DFT results

| Formula | Symmetry | System | Functional | Average DOS within approximately ±0.4 eV of the Fermi level [states/eV per atom] |
|---|---|---|---|---|
| tetragonal Al2Ru3Ti | P4/mmm, #123 | neutral aluminum-on-ruthenium antisite (next to 8 Al), cell size N_atoms = 24 | optB88-vdW | 0.420 |